Q: What does PBEsol+DMFT give for Mn₃N (112̄0) (P6̄m2) (5.1 Å film)?
A: The largest long-lived d-shell local moment in the paramagnetic state is 3.867 μB and the highest instantaneous on-site magnetic moment of the d electrons is 3.956 μB.

Q: What does PBEsol+DMFT give for Co2Ag2Cu3 (I4mm)?
A: The largest long-lived d-shell local moment in the paramagnetic state is 1.762 μB and the highest instantaneous on-site magnetic moment of the d electrons is 1.910 μB.